Computed values

(100) Ag2CdGeS2Te2 surface in C2, No. 5
functional: r²SCAN
remark: on (100), next to Ag and S
barrier to splitting gaseous H2 in r2SCAN: 1.489 eV
energy of H2's fragments side by side in r2SCAN: 1.28 eV
transition-state energy for splitting H2 in r2SCAN: 1.49 eV